According to r²SCAN, the Y-Ru-In compound Y2RuIn3 in P6_3/mmc has a density of states within about 0.4 eV of the Fermi level of 0.524 states/eV per atom.

According to GGA-PBEsol, Pd2AgCu5 in I4/mmm has a density of states within about 0.4 eV of the Fermi level of 0.354 states/eV per atom.

According to HSE, the Co-Pb compound Co25Pb2 in R-3m (widely separated impurity pair) (remark: doubtful: the cells may be in different spin or electronic states, so their differences needn't come from the stated change) has a density of states within about 0.4 eV of the Fermi level of 0.343 states/eV per atom, a spin polarisation near the Fermi level of -24.18 %, a net spin moment of the cell of 45.35 μB and a largest spin moment on one atom of 2.082 μB.

At the GGA-PBEsol level, the Ta-Ir-Ni compound Ta3IrNi2 in P4/mmm shows a density of states within about 0.4 eV of the Fermi level of 0.898 states/eV per atom and a highest zone-centre vibration of the computed cell of 215.8 cm⁻¹.

At the GGA-PBEsol level, a Sr_Gd center in gadolinium nickel oxide GdNiO3 in R-3c (substituted fraction x = 1/8) (remark: doubtful) shows a density of states within about 0.4 eV of the Fermi level of 0.373 states/eV per atom, a spin polarisation near the Fermi level of -2.39 % and a net spin moment of the cell of 50.16 μB.

According to mTASK, YWC2 in Pnma has a density of states within about 0.4 eV of the Fermi level of 0.278 states/eV per atom.

According to HSE, In substituting for Pd (next to 4 Ag and 8 Pd) in Pd4Ag in C2/m (1 in 28) has a density of states within about 0.4 eV of the Fermi level of 0.897 states/eV per atom.

At the r²SCAN+rVV10 level, a Ni_Si center in beta-SiZr (substituted fraction x = 1/12) shows a density of states within about 0.4 eV of the Fermi level of 0.417 states/eV per atom.

According to r²SCAN, a neutral Y vacancy in Y2MnIr4Si3 in P-4m2 (30-atom cell) (remark: not the ground state) has a density of states within about 0.4 eV of the Fermi level of 0.438 states/eV per atom, a spin polarisation near the Fermi level of -2.16 %, a net spin moment of the cell of 11.66 μB and a largest spin moment on one atom of 3.721 μB.

According to GGA-PBEsol, the Sc-Pt-Au compound Sc5PtAu4 in P4/mmm has a density of states within about 0.4 eV of the Fermi level of 0.817 states/eV per atom.

According to r²SCAN, ordered Pd2Te0.5S0.5 in P-3m1 (2:2 superlattice) has a density of states within about 0.4 eV of the Fermi level of 0.514 states/eV per atom.

At the HSE level, the zinc arsenide ZnAs2 in Pa-3 shows a density of states within about 0.4 eV of the Fermi level of 0.466 states/eV per atom.

At the WC level, Ge2Si4TaTi2 in C2 shows a density of states within about 0.4 eV of the Fermi level of 0.329 states/eV per atom.

According to r²SCAN, the (11-20) surface plane of Zr-Cu-Al compound ZrCuAl in P-6m2 (8.4 Å thick layer) has a density of states within about 0.4 eV of the Fermi level of 0.803 states/eV per atom.

At the r²SCAN+rVV10 level, SSe7TaW3 in P3m1 (uniaxially strained by -1.5% along [11-20]) shows a density of states within about 0.4 eV of the Fermi level of 0.200 states/eV per atom.

According to HSE, a neutral Pt_Hf center in Hf-Pt-Ga compound Hf2Pt9Ga in P4/mmm (24-atom supercell) has a density of states within about 0.4 eV of the Fermi level of 0.555 states/eV per atom.

According to r²SCAN, Ge substituting for Si (site 4 of 4) in Co5Ni3Si4 in Pm (1 in 8) has a density of states within about 0.4 eV of the Fermi level of 0.777 states/eV per atom.

At the LDA level, a Sb_Sn center (site 2 of 2) in titanium tin selenide Ti2Sn3Se10 in P-1 (substituted fraction x = 1/6) shows a density of states within about 0.4 eV of the Fermi level of 0.399 states/eV per atom.

At the GGA-PBEsol level, the manganese palladium antimonide MnPdSb4 in P2/m (magnetic ordering: 90° spiral) shows a density of states within about 0.4 eV of the Fermi level of 0.481 states/eV per atom and a largest spin moment on one atom of 1.561 μB.

At the GGA-PBEsol level, a Pb_Ga center in Rh-Ni-Ga compound Rh3NiGa2 in P4/mmm (substituted fraction x = 1/8) shows a density of states within about 0.4 eV of the Fermi level of 0.842 states/eV per atom, a spin polarisation near the Fermi level of -31.31 %, a net spin moment of the cell of 4.939 μB and a largest spin moment on one atom of 0.742 μB.

According to r²SCAN, SSiU in P4/nmm has a density of states within about 0.4 eV of the Fermi level of 0.884 states/eV per atom, a spin polarisation near the Fermi level of 58.99 % and a largest spin moment on one atom of 1.816 μB.

At the LDA level, CNO2Sc4 in I4/mmm shows a density of states within about 0.4 eV of the Fermi level of 0.198 states/eV per atom.

According to r²SCAN, the Pd-Ni compound Pd3Ni13 in P-6m2 has a density of states within about 0.4 eV of the Fermi level of 1.135 states/eV per atom, a spin polarisation near the Fermi level of -75.20 % and a largest spin moment on one atom of 0.872 μB.

At the HSE level, Rh substituting for Co in MgLa2Co2 in P4/mbm (1 in 12) shows a density of states within about 0.4 eV of the Fermi level of 0.648 states/eV per atom, a spin polarisation near the Fermi level of -8.72 %, a net spin moment of the cell of 11.37 μB and a largest spin moment on one atom of 2.058 μB.

At the GGA-PBEsol level, a neutral Al vacancy in AgAl in Pmmn (32-atom cell) shows a density of states within about 0.4 eV of the Fermi level of 0.267 states/eV per atom.

According to BEEF-vdW, the Cu-Au-Ag compound Cu3AuAg in C2/c has a density of states within about 0.4 eV of the Fermi level of 0.290 states/eV per atom.

According to r²SCAN+rVV10, a neutral W_S center in S2Se6TaW3 in Pmm2 (24-atom supercell) has a density of states within about 0.4 eV of the Fermi level of 0.093 states/eV per atom.

At the GGA-PBEsol level, a P_Ge center (site 3 of 6) in CGe3Si3Sn in Pm (substituted fraction x = 1/12) shows a density of states within about 0.4 eV of the Fermi level of 0.130 states/eV per atom.

According to rev-vdW-DF2, D03 AlCu3 has a density of states within about 0.4 eV of the Fermi level of 0.271 states/eV per atom.

At the HSE12s level, the Pt-In compound Pt2In3 in P-3m1 shows a density of states within about 0.4 eV of the Fermi level of 0.213 states/eV per atom.

At the GW (G0W0@PBEsol) level, face-centered cubic Ni shows a density of states within about 0.4 eV of the Fermi level of 1.535 states/eV per atom and a spin polarisation near the Fermi level of -69.70 %.

At the LDA level, Ti4CoNiAl5 in Pm (-3% biaxial strain in the (010) plane, other dimensions held) shows a density of states within about 0.4 eV of the Fermi level of 0.591 states/eV per atom.